{"compound": "hexagonal PtMg3La3Si2", "space_group": "P-62m", "method": "DFT-r2SCAN", "total magnetic moment per formula unit [μB]": 0.00}
{"compound": "tetragonal Al8PdIrFe6", "space_group": "I4/mmm", "method": "TPSS", "remark": "another spin order may be lower", "total magnetic moment per formula unit [μB]": 3.15}
{"compound": "monoclinic V3TiO8", "space_group": "Cm", "method": "DFT-r2SCAN", "total magnetic moment per formula unit [μB]": 3.0}
{"compound": "PdPb", "space_group": "P63/mmc", "method": "DFT-PBEsol", "total magnetic moment per formula unit [μB]": 0.00}
{"compound": "monoclinic CdAg2SiTeSe3", "space_group": "Pc", "method": "DFT-HSE06", "total magnetic moment per formula unit [μB]": 0.00}
{"compound": "tetragonal UBa2LiO4N", "space_group": "P4/mmm", "method": "DFT-r2SCAN", "total magnetic moment per formula unit [μB]": 0.00}
{"compound": "tetragonal Al2Ru2CaB", "space_group": "P4/mmm", "method": "DFT-PBEsol", "total magnetic moment per formula unit [μB]": 0.00}
{"compound": "hexagonal AuScGe", "space_group": "P6_3mc", "method": "DFT-PBEsol", "total magnetic moment per formula unit [μB]": 0.00}